DFT results

[r2SCAN] Ce2ONSe in P3m1: magnetic moment = 0.20 μB/atom
[r2SCAN] Rh3Pt4 in Immm: rhodium 4d density of states at the Fermi energy per eV per rhodium atom = 1.87, platinum 5d density of states at the Fermi energy per eV per platinum atom = 1.19
[r²SCAN+rVV10 shifted to the HSE06 gap] K6AtCl5 in C2/m: long-wavelength limit of the optical refractive index n∞ = 1.61, ε_inf = 2.58, index of refraction at 589 nm = 1.63, Δn (long-wavelength limit) = 0.002, birefringence at a wavelength of 589 nm = 0.002, Abbe value = 38
[HSE06] rutile germanium(IV) oxide, XPS O 1s signal: binding energy below the valence band edge = 527.77 eV
[r²SCAN+rVV10] C16H10AgClN4O6 in P-1: elastic stiffness C44 = 7.7 GPa, elastic stiffness C55 = 8.0 GPa, elastic stiffness C66 = 14.6 GPa, elastic stiffness C14 = -5.0 GPa, elastic stiffness C15 = 5.0 GPa, elastic stiffness C16 = -8.9 GPa
[r2SCAN] MgTi2CoIr2Al2 in P-4m2: plasma frequency ωp = 2.37 eV, Fermi velocity vF (rms) = 2.70 ×10⁵ m/s, product of resistivity and mean free path = 25.4 ×10⁻¹⁶ Ω m², minimum plasma energy ħω_p = 2.23 eV, ħω_p (max) = 2.43 eV, resistivity × MFP along the best axis = 23.4 ×10⁻¹⁶ Ω m²
[rVV10] TiPt2S2Se4 in P3m1, at 4 GPa: wavenumber of the lowest-lying optical phonon at the Brillouin zone centre (negative if imaginary) = 36.51 1/cm
[r2SCAN] MgZnRhO4 in Imma, (110) surface, ending in MgRhO4 over Zn: electron work function = 5.52 eV
[r2SCAN] ScTiSb in I4/mmm: average volume per atom = 21.3 Å³ per atom
[HSE06] CaMn2SnO6 in R3: calculated band-gap energy = 2.62 eV
[r2SCAN] Li5PaS5 in C2/m: formation energy relative to the convex hull = 33 meV atom⁻¹, E_coh = 4.25 eV atom⁻¹, density ρ = 3.16 g/cc, formation energy E_f calculated with spin–orbit coupling (SOC) = -1.617 eV atom⁻¹
[PBEsol] LuFCl2 in C2/c, at 4 GPa: calculated band-gap energy = 4.81 eV
[r2SCAN] MgIr2Si in Cmcm: σ_abs/V for a small spherical nanoparticle in water at λ = 400–700 nm = 16 μm²/μm³, σ_abs/V for a small spherical nanoparticle in water at λ = 700–1350 nm = 6.2 μm²/μm³
[r²SCAN with spin–orbit coupling] BaIn2P2 in P21/m (remark: The undoped crystal's own electrons and holes change the coefficient by 10 μV/K or more up to 10¹⁹ per cm³ at 900 K, and the second set's often at heavier doping and lower temperature too. Those values hang on the gap, and on giving electrons and holes the same relaxation time. r2SCAN usually makes a gap too narrow. HSE06 gives these bands a gap of 0.96 eV): undoped Seebeck coefficient along the best-conducting direction at 600 K = -491 μV K⁻¹, undoped Seebeck coefficient along the best-conducting direction at 900 K = -356 μV K⁻¹, intrinsic S at T = 600 K along the principal axis with the second-largest σ = 36 μV K⁻¹, intrinsic S at T = 900 K along the principal axis with the second-largest σ = 158 μV K⁻¹, thermoelectric power of the undoped crystal along its least conducting principal axis at 600 K = 611 μV K⁻¹, thermoelectric power of the undoped crystal along its least conducting principal axis at 900 K = 415 μV K⁻¹
[r²SCAN+rVV10 with HSE06 band edges] monolayer WSSe (Se side down) on Co(0001) (remark: this method failed a lab check: a barrier's change between two contacts, against spectra): electron barrier height = 0.881 eV, hole barrier height = 1.049 eV
[r2SCAN] LaMg2GaO5 in P1: density ρ = 5.61 g/cc, energy above the convex hull of competing phases = 90 meV atom⁻¹, E_coh = 5.59 eV atom⁻¹